Computed values

compound & symmetry & case & theory & remark & result \\
\hline
BaSnF₆ & Cmme, #67 & - & DFT-r2SCAN & without LO-TO splitting & highest phonon wavenumber at q = 0 (without LO–TO splitting) 550 cm⁻¹ \\
RaSrMn₂O₆ & P6₃/mmc, #194 & - & DFT-HSE06 & - & theoretical VBM–CBM gap 3.48 eV \\
TcI3 & Pmmn & gap: HSE06, wavelength: 589, thickness: 30 & r2SCAN+rVV10 with independent particles and HSE06's gap, at long wavelengths & - & independent-particle refractive index in the long-wavelength limit 2.86; Δn(ω→0) in the IPA 0.659 \\
Rb₃Tl₃CaBr₈ & R-3m, #166 & - & r2SCAN+rVV10 & - & EFG Vzz (Rb) 2.22 ×10²¹ V/m²; Rb-site field-gradient asymmetry parameter 0.98; size of the Rb NMR quadrupolar coupling CQ 7.16 MHz; position of the highest-frequency peak in the rubidium NQR spectrum 4.12 MHz; EFG Vzz (Tl) 4.76 ×10²¹ V/m²; Tl-site field-gradient asymmetry parameter 0.55 \\
Y₅Cu₄Zn & P4/mmm, #123 & - & DFT-r2SCAN & - & formation energy -0.25 eV/atom \\
YAlTeO₆ & P-31c, #163 & substitutional fluorine impurity at the oxygen site & r2SCAN with HSE06 band edges & further charges may be stable & ZPL (h⁺ capture at q = -1) 3.70 eV; E_rel (h⁺ capture at q = -1) 1.35 eV; avg. phonon energy (h⁺ capture at q = -1) 61 meV; lower bound on the Huang–Rhys factor S for hole capture in charge state -1 22.1; classical hole capture barrier (q = -1) 1.02 eV; free-to-bound emission peak (radiative hole capture, initial q = -1) 2.35 eV \\
WPd₁₂(110) & Im-3, #204 & - & RPBE & on the second side of (110), C next to Pd, O to Pd and W & dissociative adsorption barrier of gas-phase CO₂ (RPBE) 1.17 eV; final-state energy EFS for CO₂ dissociation (adjacent fragments, RPBE) 0.00 eV; RPBE energy of the CO₂ dissociation transition state relative to the gas-phase molecule and clean surface 1.12 eV \\
LiDyO₂ & Pnma, #62 & n-type conduction & r2SCAN+SOC & - & peak thermoelectric power factor per relaxation time at room temperature 9.0 ×10¹⁰ W/(m K² s); peak thermoelectric power factor per relaxation time at 600 K 24 ×10¹⁰ W/(m K² s); peak thermoelectric power factor per relaxation time at 900 K 43 ×10¹⁰ W/(m K² s) \\
V₃MoO₆ & R3, #146 & - & PBEsol+U & - & total (electronic + ionic) dielectric constant 16.9 \\
BaCaGa₂ & Pnma, #62 & - & DFT-r2SCAN & - & mean imaginary part of the interband dielectric function from 800 to 2500 nm 20 \\
LiYPt₂Ge₂ & P-3m1, #164 & - & DFT-r2SCAN & - & Y-4d N(EF) per eV per Y atom 0.69; Pt-5d N(EF) per eV per Pt atom 0.32; Ge-4s N(EF) per eV per Ge atom 0.032; Ge-4p N(EF) per eV per Ge atom 0.59 \\
Mg4Pd3Au & R-3m & (11-20) surface, 11.2 Å film & DFT-HSE06 & - & work function 4.08 eV \\